crystal & symmetry & case & method & remark & result \\
\hline
RbBaGaF6 & P-31c, #163 & - & DFT (r2SCAN) & - & principal EFG component Vzz at the Rb site 8.69 ×10²¹ V/m²; EFG asymmetry parameter η at the Rb site 0.00; modulus of the rubidium nuclear quadrupole coupling e²Qq/h 28.0 MHz; frequency of the uppermost Rb NQR line 14.0 MHz; principal EFG component Vzz at the Ba site 11.6 ×10²¹ V/m²; EFG asymmetry parameter η at the Ba site 0.00 \\
ErAsTe & Pnma, #62 & - & hybrid DFT (HSE06) & 4f levels left out & calculated bandgap 0.6 eV \\
La5AcN6 & C2/m & - & DFT (r2SCAN) & - & hole effective mass along [10−1] 0.46 m0; hole mass along the b-axis 0.87 m0; hole effective mass along [101] 0.87 m0 \\
TiMoB2 & Pmc21, #26 & - & DFT (r2SCAN) & - & ħω_p (intraband, unscreened) 2.89 eV; smallest principal Drude plasma energy ħω_p 2.62 eV; lowest plasmon energy 22.86 eV; absorptance averaged over the solar spectrum in the opaque limit 44 %; T_lum (film thickness 10 nm) 21 %; width of the hyperbolic region 0.00 eV \\
La2Au5Zn3 & Ibam, #72 & - & DFT (r2SCAN) & - & calculated bandgap 0.0 eV \\
CsHoCdTe3 & Cmcm, #63 & Ho vacancy & r2SCAN+rVV10 with HSE06 band edges & further charges may be stable & 300 K emission peak width (FWHM) for capture of a CBM electron by the -2 charge state 0.30 eV \\
Y4ScSi3 & I4/mcm, #140 & - & DFT (r2SCAN) & - & average energy of a set of vacancies 1.71 eV \\
Cs2Li2PaTe4 & C2/m, #12 & - & r2SCAN+rVV10 & - & occupied Te 5s band center relative to the valence band maximum -10.70 eV; tellurium 5p occupation number per atom 4.8; occupied Te 5p band center relative to the valence band maximum -2.16 eV \\